Calculated properties

- LaYRu6Sn4 in P6/mmm: vdW-DF2 volume of the conventional unit cell (12 atoms) 265.0 Å³
- PtAu3 in P4/mmm: PBEsol volume of the conventional unit cell (Z = 1) 65.82 Å³, volume per atom 16.45 Å³
- SrAuS2 in R-3m: r2SCAN (remark: doubtful: the cell's symmetry or starting geometry may have kept it from a lower structure) volume of the conventional unit cell (hexagonal axes, 12 atoms) 397.1 Å³
- Si3Ge in Cc: PET-OMAD-S (machine-learned potential) volume of the conventional unit cell (16 atoms) 297.4 Å³
- TlGeON in Pca21: HSE06+D3 volume of the conventional unit cell 257.4 Å³, number of atoms in the cell 16
- WMo3 in C2/m: r2SCAN volume of the conventional unit cell 252.2 Å³, number of formula units Z 4
- Cu2C4N2H4IBr in P1: HSE06+D3 volume of the conventional unit cell 207.8 Å³, number of formula units Z 1, volume per atom 14.84 Å³
- stannite Cu2HgSiTe4 in I-42m: r2SCAN volume of the conventional unit cell 448.2 Å³, number of formula units Z 2, volume per atom 28.01 Å³
- P2OSF4 in Cmc21: r²SCAN+D4 volume of the conventional unit cell 575.4 Å³, number of atoms in the cell 32
- TiSnS3Se in Pm: HSE06+D3(BJ) volume of the conventional unit cell 125.1 Å³, number of atoms in the cell 6
- LaGa2 in P6/mmm: r2SCAN volume of the conventional unit cell (3 atoms) 72.01 Å³
- MnCrO4 (manganese chromate) in Cmmm: r2SCAN volume of the conventional unit cell 111.8 Å³, number of atoms in the cell 12
- Ti2CuAu in P4/mmm: r2SCAN volume of the conventional unit cell (Z = 1) 62.04 Å³
- MoIr3 in P63/mmc: r2SCAN volume of the conventional unit cell (Z = 2) 115.0 Å³
- CrN (chromium nitride) in P-6m2: r2SCAN volume of the conventional unit cell (2 atoms) 16.96 Å³
- Ni3ZnC in Pm-3m: HISS volume of the conventional unit cell (5 atoms) 51.09 Å³, volume per atom 10.22 Å³
- CaInCr2O8 in I-4m2: r²SCAN+U volume of the conventional unit cell 310.1 Å³, number of atoms in the cell 24
- K3Pu(PO4)2 in P21/m: r²SCAN+U volume of the conventional unit cell (28 atoms) 402.4 Å³
- V4Cr3Ru in Pmmm: PBEsol volume of the conventional unit cell (Z = 1) 97.85 Å³
- LiAg2Sb in I4/mmm: r2SCAN volume of the conventional unit cell (Z = 2) 150.8 Å³, volume per atom 18.85 Å³
- SnPbS4 in P3m1: PBE+D3(BJ) volume of the conventional unit cell 138.2 Å³, number of formula units Z 1
- KLuS2 (potassium lutetium sulfide) in R-3m: HSE06 volume of the conventional unit cell (hexagonal axes, 12 atoms) 301.6 Å³
- Al4SbAs3 in I-42m: r²SCAN+D3(BJ) volume of the conventional unit cell 385.8 Å³, number of formula units Z 2
- BiCu4O3 in P-1: r²SCAN+rVV10 volume of the conventional unit cell (Z = 2) 219.4 Å³, volume per atom 13.71 Å³
- NbVCo6 in P-6m2: PBEsol volume of the conventional unit cell (Z = 1) 87.79 Å³
- AgIn2AsSe2 in I-4m2: PBEsol volume of the conventional unit cell 331.5 Å³, number of atoms in the cell 12
- CsRb2KH4 in P4/mmm: revTPSS volume of the conventional unit cell 222.8 Å³, number of atoms in the cell 8
- SnGeSi2O8 in Pmmm: PBE volume of the conventional unit cell 115.9 Å³, number of atoms in the cell 12
- Sc3AlH in Pm-3m: r2SCAN volume of the conventional unit cell (Z = 1) 87.40 Å³, volume per atom 17.48 Å³
- Sn2Hg3Se4Te in I4mm: PET-MAD-S 1.6 (machine-learned potential) volume of the conventional unit cell (20 atoms) 528.4 Å³
- AgGaTe2 (silver gallium telluride) in I-42d: MACE-MPA-0 (machine-learned potential) volume of the conventional unit cell (Z = 4) 508.4 Å³
- CaCu4In in F-43m: PET-OMAD-S (machine-learned potential) volume of the conventional unit cell 363.8 Å³, number of formula units Z 4, volume per atom 15.16 Å³